Simulation summary

r²SCAN+rVV10 shifted to the HSE06 gap run on Bi2Te3 in C2/m finished: refractive index n (λ → ∞) = 4.59, high-frequency dielectric constant ε_∞ = 21.1, n(589 nm) = 5.99, static electronic birefringence = 0.243, birefringence Δn at 589 nm = 2.651, direct-transition absorption onset at α = 1 × 10⁴ cm⁻¹ = 1.21 eV; vs experimental value: Bi2Te3 (R-3m): refractive index 9 (at 15000 nm), electronic permittivity 50 (along c)
r2SCAN run on RbS8Sc5 in C2/m, monoclinic finished: density of states effective mass for electrons = 2.9 m_e, N_C (300 K) = 1.3e+20 cm⁻³, energy difference between the first and second conduction bands = 0.25 eV, hole effective mass = 0.78 m_e, m_h* (DOS) = 1.5 m_e, effective valence band density of states (300 K) = 4.7e+19 cm⁻³